* Os2LaGeSi in I4mm: r2SCAN volume of the conventional unit cell (10 atoms) 184.0 Å³, volume per atom 18.40 Å³
* orthorhombic SnAg3: PET-OMat-S (machine-learned potential) cell volume V 155.7 Å³, number of formula units Z 2
* AlHf6SiC4 in P-6m2: PBE cell volume 179.8 Å³, number of atoms in the cell 12, volume per atom 14.99 Å³
* GeHfO3 in Amm2: PBE unit cell volume (Z = 2) 141.3 Å³, volume per atom 14.13 Å³
* Ta3HfSi2Ge2 in Pm: r2SCAN cell volume (8 atoms) 130.1 Å³
* PdTl2Se2 in Pbam: r2SCAN volume of the unit cell 261.6 Å³, number of atoms in the cell 10
* ZrBr in R3m: PBE volume of the unit cell (hexagonal axes, 18 atoms) 500.2 Å³
* Zn3N2 in R-3c: TM unit-cell volume (hexagonal axes, Z = 6) 337.3 Å³, volume per atom 11.24 Å³